First-principles data

r2SCAN meta-GGA predicts that the Y-Zr-Pt compound YZrPt6 in P4/mmm (remark: metallic, and in good metals electrons carry most of the heat) has a B/G ratio of 2.33, a longitudinal wave velocity of 4.43 km s⁻¹, a transverse sound velocity of 2.32 km s⁻¹, an average sound velocity of 2.59 km s⁻¹, a T_Debye of 302 K and a minimum lattice contribution to the thermal conductivity of 0.77 W/m-K. r2SCAN meta-GGA gives BaGaAlSe4 in P4/nbm (+1.5% biaxial strain in the (001) plane, other dimensions held) a lowest zone-center optical phonon frequency (negative if imaginary) of 35.81 cm-1. r2SCAN+rVV10 gives Cr2AlC(0001) [P63/mmc] on top of Ti5Si3(0001) [P63/mcm] an ideal work of separation of 5.08 J/m^2, a smallest cross-interface atomic separation of 2.41 Å and a work function difference (Cr2AlC minus Ti5Si3) of 0.32 eV. r2SCAN with HSE06 band edges gives P_Al in gallium aluminum phosphide (GaAl2P3) in Cc (on the 4a site, fractional coordinates 0.5, 0.08, 0.5) a number of singly occupied orbitals in the +2 charge state of 0.00, a number of singly occupied orbitals in the +1 charge state of 1, a number of singly occupied orbitals in the 0 charge state of 0.00 and a number of singly occupied orbitals in the -1 charge state of 1.